Formula & Space group & Theory & Result \\
\hline
TiPd$_{4}$Al$_{3}$ & R$\bar{3}$m & DFT (r2SCAN) & states at the Fermi level 0.50 per eV per atom \\
RbCdHfF$_{7}$ & Cmcm & hybrid DFT (HSE06) & calculated band gap 7.44 eV \\
Na$_{2}$PtPaO$_{6}$ & R$\bar{3}$ & DFT (r2SCAN) & nearest neighbours (Pt–O) 1.96 Å; nearest neighbours (Pa–O) 2.15 Å; nearest neighbours (Na–O) 2.40 Å \\
Sr$_{2}$ZrO$_{4}$ & Pbam & DFT (r2SCAN) & bulk over shear modulus 1.94; longitudinal sound speed 6.22 km/s; transverse sound speed 3.44 km/s; mean sound speed 3.83 km/s; Debye temperature 462 K; minimum lattice thermal conductivity 1.2 W/(m K) \\
Sc$_{2}$Te$_{3}$ & R$\bar{3}$c & PET-MAD-S 1.6 (machine-learned potential) & formation energy -1.43 eV/atom \\
Ag$_{3}$NbTe$_{2}$Se$_{2}$ & Cmm2 & r2SCAN+rVV10 & mean electron effective mass 1.20 m_e \\
Tl$_{2}$CeU$_{2}$S$_{6}$ & C2/m & r2SCAN+rVV10 & plasma frequency 0.56 eV; rms Fermi velocity 1.22 ×10⁵ m/s; resistivity times mean free path 210 ×10⁻¹⁶ Ω m²; lowest plasma frequency 0.22 eV; highest plasma frequency 0.88 eV; resistivity times mean free path along best axis 92.2 ×10⁻¹⁶ Ω m² \\
CaCu2O4 & I41/a & hybrid DFT (HSE06) & calculated least direct gap 2.33 eV; density 5.01 g/cm³; energy above competing phases 29 meV/atom \\